PBEsol+DMFT run on Rh5Pd (P-3m1) finished: Sommerfeld parameter γ = 22.074 mJ/(mol K²)
r²SCAN run on GeO5SrZr (C2/c, no. 15) finished: S_vib at 50 K = 14.4 J/(mol K), S_vib at 100 K = 47.2 J/(mol K), S_vib at 200 K = 113.6 J/(mol K), S_vib at 298 K = 169.6 J/(mol K), S_vib at 600 K = 288.8 J/(mol K), S_vib at 1000 K = 386.4 J/(mol K)
r²SCAN run on Ba2Ca3 (Cmce, no. 64) finished: E above hull = 62 meV atom⁻¹, atomization energy per atom = 2.00 eV/atom, DOS at the Fermi level = 0.69 per eV per atom, γ_bare = 8.10 mJ/(mol K²), density = 2.44 g cm⁻³
r²SCAN run on hexagonal samarium phosphate (SmPO4) finished: S_vib at 50 K = 7.8 J/(mol K), S_vib at 100 K = 29.4 J/(mol K), S_vib at 200 K = 73.2 J/(mol K), S_vib at 298 K = 109.2 J/(mol K), S_vib at 600 K = 190.8 J/(mol K), S_vib at 1000 K = 260.4 J/(mol K)